First-principles data

MgRhAuIn [P4mm] was studied in r2SCAN, where its interband part of Im ε(ω) at a photon energy of 0.5 eV equals 70, its interband part of Im ε(ω) at a photon energy of 0.75 eV equals 59, its interband part of Im ε(ω) at a photon energy of 1 eV equals 34, its interband part of Im ε(ω) at a photon energy of 1.25 eV equals 22, its interband part of Im ε(ω) at a photon energy of 1.5 eV equals 18 and its interband part of Im ε(ω) at a photon energy of 2 eV equals 10.
A15 Cr3Ru [Pm-3n] was studied in PBEsol, where its mean atomic volume equals 12 A^3/atom.
Within r²SCAN+rVV10, a randomly mixed alloy of Zr0.619Mo0.381S2 [P-3m1] is found to have a mixing energy of 39.7 meV atom⁻¹, a regular-solution coefficient of the mixing energy of 0.505 eV per shared site, a spin magnetisation per atom of 0.13 Bohr magnetons per atom, a D_calc of 4.10 g/cc and a V/V_Vegard − 1 of 1.5 %.
SrBiSbO6 [P-31c] (at 300 kelvin) was studied in r2SCAN, where its median velocity of phonons carrying heat along the best-conducting direction equals 2.1 km/s and its median lifetime of heat-carrying phonons along the direction of highest thermal conductivity equals 16 ps.
Within r²SCAN+rVV10, PbThI6 [P-31c] is found to have an n-type DOS effective mass of 2.1 m₀, an effective conduction band density of states (300 K) of 7.8e+19 cm⁻³, an energy of the next conduction band above the lowest one of 0.11 eV, an effective hole mass of 0.67 m₀, a hole DOS effective mass of 0.60 m₀ and a valence band effective density of states N_v at 300 K of 1.2e+19 cm⁻³.
Within r²SCAN+rVV10, RbAu2As [Cmcm] is found to have a hull distance of 36 meV atom⁻¹, a cohesion energy of 3.22 eV/atom, a D_calc of 7.80 g/cc and a ΔE_f with SOC of -0.317 eV/atom.
Within r2SCAN, a CeOs2B2(111) slab [Fddd] (top layer Ce, then B) is found to have a μ_loc (topmost Ce atoms) of 0.93 μ_B.
MnRh2Cd4 [P4/mmm] was studied in r²SCAN+rVV10, where its density of states within about 0.4 eV of the Fermi energy equals 0.439 states/eV per atom and its largest on-site spin moment equals 4.249 μ_B.
Within r²SCAN + spin-orbit coupling, hole transport in Hf2ON2 [I4/mmm] is found to have a Seebeck coefficient (1e+18 cm⁻³ doping, 300 K) of 681 μV/K, a Seebeck coefficient (1e+19 cm⁻³ doping, 300 K) of 482 μV/K, a Seebeck coefficient (1e+20 cm⁻³ doping, 300 K) of 284 μV/K and a Seebeck coefficient (1e+21 cm⁻³ doping, 300 K) of 95 μV/K.
Within r2SCAN, HgP2H4 [Cc] is found to have an n-type DOS effective mass of 1.6 m₀, an effective conduction band density of states (300 K) of 5.1e+19 cm⁻³, an energy of the next conduction band above the lowest one of 0.23 eV, an effective hole mass of 0.90 m₀, a hole DOS effective mass of 3.4 m₀ and a valence band effective density of states N_v at 300 K of 1.6e+20 cm⁻³.
Within r2SCAN, Ca5AuZn4 [P4/mmm] is found to have a minimum Ca–Au interatomic distance of 3.13 Å and a minimum Ca–Zn interatomic distance of 3.14 Å.
La3Rh3Zn [Cmcm] was studied in r2SCAN, where its interband part of Im ε(ω) at a photon energy of 3 eV equals 16 and its interband part of Im ε(ω) at a photon energy of 5 eV equals 7.5.
Within r2SCAN, LiPuOSe [P4/nmm] is found to have a magnitude of e²qQ/h at the O site of 0.547 MHz, a max. NQR freq. (O) of 0.151 MHz, an EFG tensor eigenvalue V_zz for Se of -1.13 ×10²¹ V/m² and a quadrupole asymmetry parameter for selenium of 0.60.
CsRb(SeH)2 [Pm] was studied in r²SCAN+rVV10, where its conduction-band effective mass equals 0.38 m₀.
Within r2SCAN, Ba2Sc2O5 [Pbam] (at 300 kelvin) is found to have an a-axis lattice thermal conductivity of 4.8 W/m-K, a phonon thermal conductivity along b of 3.8 W/m-K and a lattice thermal conductivity along the c axis of 4.0 W/m-K.
Within r2SCAN, Sc2BiO [P4/nmm] is found to have an electronic density of states at the Fermi level N(E_F) of 0.46 per eV per atom.
lithium niobite (LiNbO2) (start: r²SCAN) was studied in G0W0 from r²SCAN, where its minimum direct gap from r²SCAN-based G₀W₀ equals 2.46 eV and its energy of the minimum direct gap above E_g in r²SCAN-based G₀W₀ equals 0.00 eV.
Within DD-r²SCANH with spin-orbit coupling, barite-type BaSeO4 is found to have a bandgap difference (lowest direct − fundamental, DD-r2SCANH) of 0.03 eV.
A potassium vacancy in KHfS2F [P2_1/m] was studied in r²SCAN with HSE06 band edges (remark: further charges may be stable), where its zero-phonon energy for electron capture at a centre of charge 0 equals 2.04 eV, its relaxation energy for electron capture in charge state 0 equals 0.98 eV, its ⟨ħω⟩ (e⁻ capture, initial q = 0) equals 26 meV, its lower-bound estimate of the Huang–Rhys parameter S for electron trapping in charge state 0 equals 37.5, its classical barrier height E_b for radiationless electron capture at defect charge 0 equals 0.29 eV and its emission maximum assuming radiative electron capture by a center of charge 0 equals 1.07 eV.
Within r²SCAN+U, Ga3Pu(BO3)4 [C2] is found to have a hull distance of 7 meV atom⁻¹ and a D_calc of 5.83 g/cc.
ordered Hf0.75Ti0.25Zn3 [P4/mmm] was studied in r2SCAN, where its EFG tensor eigenvalue V_zz for Ti equals -1.22 ×10²¹ V/m², its quadrupole asymmetry parameter for titanium equals 0.00, its magnitude of e²qQ/h at the Ti site equals 7.31 MHz and its max. NQR freq. (Ti) equals 1.57 MHz.
Ca2AgUS5 [Cmc2_1] was studied in r2SCAN, where its magnitude of m_s(U) with SOC equals 1.07 μ_B.
Interstitial tellurium in Zn3TeSe2 [Cc] was studied in r²SCAN+rVV10 with HSE06 band edges, where its (+1/+2) CTL above the VBM equals 0.24 eV and its (+1/+2) CTL below the CBM equals 2.04 eV.
Within r2SCAN, MnNi5S [P4/mmm] is found to have a partial DOS of Mn 3d states at E_F per eV and Mn atom of 0.074, a partial DOS of Ni 3d states at E_F per eV and Ni atom of 0.45 and a partial DOS of S 3p states at E_F per eV and S atom of 0.22.